{"compound": "3R-molybdenum diselenide", "method": "PBE+D3(BJ)", "volume of the conventional unit cell (hexagonal axes, Z = 3) [Å³]": 177.3}
{"compound": "NaAsF6 (sodium hexafluoroarsenate)", "space_group": "Fm-3m, No. 225", "method": "AM05", "volume of the conventional unit cell (32 atoms) [Å³]": 538.6}
{"compound": "La24Al7VO48", "space_group": "Cm", "method": "HSE06", "volume of the conventional unit cell [Å³]": 2485, "number of formula units Z": 2, "volume per atom [Å³]": 15.53}
{"compound": "Ga4GeSb2Se", "space_group": "I-4", "method": "r2SCAN", "volume of the conventional unit cell [Å³]": 419.8, "number of atoms in the cell": 16}
{"compound": "TbB2C", "space_group": "Pbam, No. 55", "method": "PBE", "volume of the conventional unit cell [Å³]": 174.4, "number of atoms in the cell": 16}
{"compound": "SrPbYTaO6", "space_group": "R3, No. 146", "method": "r2SCAN", "volume of the conventional unit cell (hexagonal axes, 30 atoms) [Å³]": 432.6}
{"compound": "Zr6N5", "space_group": "C2/m, No. 12", "method": "r2SCAN", "volume of the conventional unit cell [Å³]": 290.4, "number of formula units Z": 2, "volume per atom [Å³]": 13.20}
{"compound": "Li10CuAgO8", "space_group": "C2/m, No. 12", "method": "SevenNet-l3i5+D3(BJ) (machine-learned potential)", "volume of the conventional unit cell (Z = 2) [Å³]": 390.4}
{"compound": "Ti4LiAg", "space_group": "P4/mmm, No. 123", "method": "PBEsol", "volume of the conventional unit cell (Z = 1) [Å³]": 104.0}
{"compound": "Al2B3N5", "space_group": "R3m, No. 160", "method": "PBEsol", "volume of the conventional unit cell (hexagonal axes, 30 atoms) [Å³]": 230.4}
{"compound": "TiWCN", "space_group": "Amm2, No. 38", "method": "PBEsol", "volume of the conventional unit cell [Å³]": 159.9, "number of atoms in the cell": 16}
{"compound": "V2AuS4", "space_group": "Imm2", "method": "PET-MAD-S 1.6 (machine-learned potential)", "volume of the conventional unit cell [Å³]": 267.5, "number of atoms in the cell": 14}